According to r2SCAN+U, NiAl2GeO6 (R3, No. 146) has an energy above competing phases of 42 meV/atom. At the r²SCAN level, In4Nb7Mo5O24 (Pm) shows an energy above competing phases of 127 meV/atom and a states at Fermi level of 0.11 per eV per atom.